DFT results

GGA-PBEsol run on In2NP (space group Pmm2) finished: energy of formation = 0.01 eV per atom
r2SCAN+U shifted to the HSE06 gap run on CrWO4 (space group No. 65) finished: calculated onset above band gap = 1.57 eV, onset of direct absorption at 10 per μm = 3.17 eV, direct absorption at 589 nm = 0.80 per μm, efficiency of an ideal solar cell 0.5 μm thick by direct absorption = 3.6 %
r2SCAN+SOC run on BS2F3 (space group No. 15), hole carriers finished: highest power factor over relaxation time (300 K) = 25 ×10¹⁰ W/(m K² s), highest power factor over relaxation time (600 K) = 50 ×10¹⁰ W/(m K² s), highest power factor over relaxation time (900 K) = 67 ×10¹⁰ W/(m K² s)
the study of a defect (r2SCAN+rVV10, against HSE06's band edges) run on Li5InTe3 (space group No. 62), vacancy on the tellurium sublattice (V(Te)) finished: defect's formation energy in mid-gap, under the growth that favours it = 2.48 eV
r²SCAN run on C19H13ClO2 (space group No. 4) finished: r2SCAN gap without the coupling = 2.75 eV
HSE06 run on low-barium disilicate, interstitial hydrogen (H(i)) finished: transition level above valence band (+1/-1) = 4.49 eV, transition level below conduction band (+1/-1) = 2.12 eV
r²SCAN run on Y2NiIrB2N2 (space group No. 115) finished: energy of formation = -1.30 eV per atom
r2SCAN with HSE06 band edges run on Sr3Ge2B6O16 (space group No. 2), fluorine replacing oxygen (F(O)), site 2i at 0.19 0.32 0.99, in the growth that favours it most finished: formation energy with Fermi level at valence band top (charge +1) = -1.96 eV, formation energy with Fermi level at valence band top (charge 0) = 3.12 eV, formation energy with Fermi level at valence band top (charge -1) = 7.41 eV
r2SCAN+rVV10 run on La2BiS (space group R-3m) finished: resistivity times mean free path along worst axis = 24.4 ×10⁻¹⁶ Ω m²
r2SCAN+rVV10 run on C10H16BrN3 (space group Cc) finished: energy above hull = 100 meV/atom, cohesive energy = 4.53 eV/atom, density = 1.48 g/cm³
HSE06 run on Ga2NAs (space group P3m1), +1% biaxial strain in the (0001) plane finished: volume = 17.0 Å³ per atom
r2SCAN+rVV10 run on BaRu2Sb2 (space group No. 139), 121Sb Mössbauer resonance finished: isomer shift against InSb (Sb) = 1.44 mm/s, quadrupole coupling (Sb) = -4.53 mm/s, field gradient Vzz (Sb) = 10.3 ×10²¹ V/m², field gradient's asymmetry (Sb) = 0.00
r2SCAN+U run on Li7V2O6F3 (space group C2/m) finished: mean linear thermal expansion at 300 K in the full quasi-harmonic approximation by r2SCAN+U = 26.7 10⁻⁶/K, share of the positive part of the expansion at 300 K that modes with a negative Grüneisen parameter cancel, by r2SCAN+U = 0.00 %
r2SCAN+SOC run on BiAlO3 (space group R3m), electrons finished: Seebeck coefficient at 300 K (doping 1e+18 per cm³) = -478 μV/K, Seebeck coefficient at 300 K (doping 1e+19 per cm³) = -281 μV/K, Seebeck coefficient at 300 K (doping 1e+20 per cm³) = -107 μV/K, Seebeck coefficient at 300 K (doping 1e+21 per cm³) = -27 μV/K
PET-OMat-S (machine-learned potential) run on Ga4AsP2Sb (space group I-4) finished: bulk modulus = 61 GPa
r²SCAN run on La6Rh2PtN (space group No. 146) finished: unscreened plasma energy of free electrons = 1.46 eV, lowest plasmon = 10.78 eV, sunlight absorbed by an opaque piece = 49 %, daylight through a 10 nm film = 34 %, width of hyperbolic range = 0.00 eV, mean interband ε2 from 800 to 2500 nm = 34
r²SCAN run on scheelite-type lanthanum orthoarsenate, (001) slab, terminated by 2 O over LaAs finished: filled surface states above valence top = 0.25 eV, tensile surface stress averaged over directions = 1.7 N/m
r2SCAN with HSE06's shift run on melt-quenched amorphous Ge0.22Si0.28Se0.5 (remark: a learned potential made the glass; this method failed a lab check: Tauc gap, between like materials) finished: calculated Tauc gap = 1.49 eV
r2SCAN+U run on Na2Ce2TiSiO6(CO3)2 (space group No. 2) finished: field gradient Vzz (Ti) = -2.39 ×10²¹ V/m², field gradient's asymmetry (Ti) = 0.28, quadrupole coupling size (Ti) = 14.3 MHz, highest NQR line (Ti) = 3.03 MHz, field gradient Vzz (Si) = -1.79 ×10²¹ V/m², field gradient's asymmetry (Si) = 0.14
r²SCAN run on Mg3Pd4In4 (space group No. 71) finished: nearest neighbours (Pd–In) = 2.71 Å, nearest neighbours (Mg–Pd) = 2.78 Å
GGA-PBEsol run on ZnBAlS4 (space group No. 82) finished: elastic constant C13 = 58.15 GPa, elastic constant C33 = 91.49 GPa, elastic constant C44 = 51.38 GPa, Poisson's ratio (Hill average) = 0.283, longitudinal speed of sound in a polycrystal = 6.059 km/s, transverse speed of sound in a polycrystal = 3.334 km/s
r2SCAN with HSE06 band edges run on Sc2S3 (scandium sesquisulfide) (space group No. 12), interstitial hydrogen (H(i)), in the growth that favours it most (remark: further charges may be stable) finished: formation energy with Fermi level at valence band top (charge +1) = -0.09 eV, formation energy with Fermi level at valence band top (charge -1) = 3.64 eV
r²SCAN run on YAgIn2 (space group No. 123) finished: field gradient Vzz (Y) = 0.47 ×10²¹ V/m², field gradient's asymmetry (Y) = 0.00, field gradient Vzz (Ag) = 0.53 ×10²¹ V/m², field gradient's asymmetry (Ag) = 0.00, field gradient Vzz (In) = 12.3 ×10²¹ V/m², field gradient's asymmetry (In) = 0.02
GGA-PBEsol run on Ca2Ga2In (space group No. 71) finished: energy of formation = -0.45 eV per atom
r²SCAN run on K3Na(SO4)2 (tripotassium sodium disulfate) (space group No. 164), (0001) slab, terminated by half a layer of K over O, from the bulk band edges finished: surface ionization energy = 6.42 eV
r²SCAN run on SrYMgCoO6 (space group No. 7) finished: density = 5.34 g/cm³, cohesive energy = 5.44 eV/atom, states at Fermi level = 0.051 per eV per atom
r2SCAN and HSE06 run on CaMnOSe (space group Cmc21) finished: elastic constant (C44) = 23.5 GPa, elastic constant (C55) = 25.3 GPa, elastic constant (C66) = 39.6 GPa
r²SCAN run on CaBiCuS3 (space group No. 11), (001) slab, terminated by S over S and Bi finished: outer atoms move out from slab middle (S) = 0.01 Å
r2SCAN+rVV10 with HSE06 band edges run on h-BN (space group P63/mmc), S on N's site finished: zero phonon line (hole capture at charge 0) = 3.88 eV, relaxation energy (hole capture at charge 0) = 0.61 eV, mean phonon energy (hole capture at charge 0) = 97 meV, lower bound on the Huang Rhys factor (hole capture at charge 0) = 6.2, classical barrier to nonradiative capture (hole capture at charge 0) = 4.43 eV, emission peak if radiative (hole capture at charge 0) = 3.27 eV
r²SCAN run on Sc5Te3 (space group P63/mcm) finished: states at the Fermi level per eV per atom of its element (Sc 3d) = 0.74, states at the Fermi level per eV per atom of its element (Te 5s) = 0.008, states at the Fermi level per eV per atom of its element (Te 5p) = 0.041
r2SCAN+rVV10 and r2SCAN run on Sr4SnSe5 (space group No. 79) finished: largest longitudinal e = 0.29 C/m², largest longitudinal d = 3.3 pC/N, largest shear d = 5.8 pC/N, size of hydrostatic d = 4.3 pC/N, largest longitudinal g = 22.0 mV m/N, largest thickness coupling k2 = 0.6 %
PBEsol+DMFT run on MnB (manganese monoboride) (space group No. 141) finished: largest lasting moment of a d shell in the paramagnet = 1.087 μB, largest instantaneous moment of a d shell = 2.150 μB, mass enhancement of the quasiparticles = 2.548